| Formula | Symmetry | System | Method | Result |
|---|---|---|---|---|
| baddeleyite (O2Zr) | - | F_{O}-Ga_{Zr} | PBE0 | trap level Et − Ev (0/+) 0.89 eV; trap level Et − Ev (2-/0) 5.33 eV |
| C2La4Se | No. 166 | - | r2SCAN+rVV10 | DOS at the Fermi level 0.52 per eV per atom |
| Pb2S6UY | No. 146 | - | r2SCAN+rVV10 | cell volume per atom 26.6 Å3/atom |
| Rh2Zn | No. 139 | point defect In_{Zn}, 1-in-9 replacement | N12 | average DOS within approximately ±0.4 eV of the Fermi level 1.169 states/eV per atom |